First-principles data

Q: What does r2SCAN give for B2 CdHo?
A: The elastic constant (C11) is 85.6 GPa, the elastic constant (C12) is 53.8 GPa and the elastic constant (C44) is 47.9 GPa.